ZnGaAlS4 in I-4 was studied in r²SCAN, where its maximum polar LO phonon wavenumber equals 481 cm⁻¹.
Within r2SCAN+rVV10, C15H17CuN5O in P21 is found to have an electric field gradient (EFG) V_zz at copper nuclei of -4.42 ×10²¹ V/m², an asymmetry parameter η of the Cu EFG tensor of 0.96, a Cu NQCC (absolute value) of 23.5 MHz, a highest pure quadrupole resonance frequency of copper of 13.4 MHz, an electric field gradient (EFG) V_zz at oxygen nuclei of 11.7 ×10²¹ V/m² and an asymmetry parameter η of the O EFG tensor of 0.87.
ordered Ba2CaSn0.5Ge0.5Te4 in C2/m was studied in r²SCAN, where its shortest Ca nearest-neighbour distance equals 3.231 Å and its first-shell Ca bond distance (max.) equals 3.238 Å.
Within r²SCAN, Pd2Sc3Zn9 in Immm is found to have an ε′(633 nm) of -11 and an imaginary relative permittivity (2nk) at 633 nm of 17.
Ba3CaO9Tc2 in P-3m1 was studied in HSE06, where its calculated minimum direct band gap equals 1.40 eV.
Bi2Cs2S6U in C2/m was studied in r2SCAN+rVV10 shifted to the HSE06 gap, where its calculated E_onset − E_g equals 0.48 eV, its photon energy at which the direct absorption coefficient reaches 10 μm⁻¹ equals 4.52 eV, its optical absorption coefficient for vertical transitions at a wavelength of 589 nm equals 0.00 per μm and its ideal solar conversion efficiency of a 0.5 micron thick PV cell without phonon-assisted absorption equals 2.8 %.
Dy2N4SmY in P2/m was studied in r²SCAN, where its valence-band separation E_v1 − E_v2 equals 0.00 eV.
Within r²SCAN, Ir2NiSe4 in Fd-3m is found to have an electric field gradient (EFG) V_zz at nickel nuclei of 0.00 ×10²¹ V/m², an electric field gradient (EFG) V_zz at selenium nuclei of -3.92 ×10²¹ V/m² and an asymmetry parameter η of the Se EFG tensor of 0.00.
Within rVV10, Sn-site Sb (Sb_Sn) (next to 6 Se) in SSe5Sn2Ta in P3m1 (1/8 substitution) is found to have an average DOS within approximately ±0.4 eV of the Fermi level of 0.335 states/eV per atom.
Within r²SCAN, CrNi2Ru in Pmmn is found to have a compression modulus of 202 GPa.
Within r2SCAN+U, Co3Mn3Nb2O16 in P1 is found to have a VB effective density of states at 300 K of 2.7e+20 cm⁻³, a spacing between the uppermost valence band and the next one of like spin of 0.03 eV and a separation of the valence-band edges of the two spin channels of 0.10 eV.
Hf6Co16Ge7 in Fm-3m was studied in r2SCAN, from the optical spectrum, where its intraband plasma frequency equals 1.95 eV.
Within r²SCAN, AlInS3 in P61 is found to have an energy above hull (E_hull) of 0.0 meV atom⁻¹, a cohesive energy per atom of 3.99 eV per atom and a density of 3.32 g/cm^3.
Eu3VO6 in Cmc21 was studied in r²SCAN, where its O 2p orbital occupancy per atom equals 4.8 and its DOS-weighted average of E − E_F over occupied O 2p states equals -4.89 eV.
Within HSE06 with spin–orbit coupling, hole carriers in Mg6S8Zr in Fm-3m is found to have a largest ratio of power factor to scattering time at 300 K with a thermopower of at least 100 μV/K in magnitude of 16 ×10¹⁰ W/(m K² s).
Within r²SCAN, LaNi2GaSb in P4/nmm is found to have an imaginary part of the interband dielectric function at 0.5 eV of 77, an imaginary part of the interband dielectric function at 0.75 eV of 39, an imaginary part of the interband dielectric function at 1 eV of 25, an imaginary part of the interband dielectric function at 1.25 eV of 17, an imaginary part of the interband dielectric function at 1.5 eV of 15 and an imaginary part of the interband dielectric function at 2 eV of 12.
MgPSeS2 in C2/m (at 600 K) was studied in r2SCAN+rVV10, where its median mean free path of heat-carrying phonons equals 30 nm, its v_median of heat-carrying phonons equals 3.1 km s⁻¹ and its median lifetime of heat-carrying phonons equals 8.9 ps.
Within r²SCAN, GaNaO5Te in C2/c is found to have a m_e*[010] of 0.39 m0, an effective electron mass at 16° to the ab-plane normal of 0.40 m0 and an electron effective mass m_e* at 16° from a of 0.43 m0.
Within r²SCAN, C2SbSc4Zn in P-6m2 is found to have a Sc 3d contribution to N(E_F) in states per eV per Sc atom of 0.53, a Zn 3d contribution to N(E_F) in states per eV per Zn atom of 0.007, a C 2p contribution to N(E_F) in states per eV per C atom of 0.031, a Sb 5s contribution to N(E_F) in states per eV per Sb atom of 0.011 and a Sb 5p contribution to N(E_F) in states per eV per Sb atom of 0.26.
PdCu3Zn4 in I4/mmm was studied in r²SCAN, where its electric field gradient (EFG) V_zz at palladium nuclei equals 1.63 ×10²¹ V/m², its asymmetry parameter η of the Pd EFG tensor equals 0.00, its Pd NQCC (absolute value) equals 26.0 MHz, its highest pure quadrupole resonance frequency of palladium equals 7.81 MHz, its electric field gradient (EFG) V_zz at zinc nuclei equals 1.52 ×10²¹ V/m² and its asymmetry parameter η of the Zn EFG tensor equals 0.20.
Within r2SCAN+U, CrF6In2Mg in I4/mmm is found to have a Weiss temperature θ_W of 0.38 K.
AuLa3N3 in P4/mmm (+1.5% axial strain in the [100] direction) was studied in r2SCAN+SOC, where its atomic volume equals 18.6 Å^3/atom.
Electron carriers in Bi2Ca2O5 in P-1 was studied in r2SCAN with spin–orbit coupling, where its (S²σ/τ)_max at T = 300 K equals 4.0 ×10¹⁰ W/(m K² s), its (S²σ/τ)_max at T = 600 K equals 3.3 ×10¹⁰ W/(m K² s) and its (S²σ/τ)_max at T = 900 K equals 3.0 ×10¹⁰ W/(m K² s).
Within r²SCAN, Sc8SeSi3Te4 in R-3m is found to have an electric field gradient (EFG) V_zz at silicon nuclei of 0.28 ×10²¹ V/m², an asymmetry parameter η of the Si EFG tensor of 0.49, an electric field gradient (EFG) V_zz at selenium nuclei of -0.92 ×10²¹ V/m² and an asymmetry parameter η of the Se EFG tensor of 0.00.